Calculated properties

Calculations on MnNi5Zn6(001) (Immm, #71) (16.9-Å-thick slab) with PBEsol yield a mean distance to the nearest neighbour of 2.459 Å, a distance between the film's outermost nuclei of 15.29 Å and a shortest distance between two atoms of 2.394 Å.